First-principles data

CuAlSTe (Pmm2) by DFT-PBEsol (remark: doubtful: it relaxed to a cell whose proportions differ from the given one's by over 8%) => relative energy E_rel (reference: I212121 ordering) 6.819 meV/atom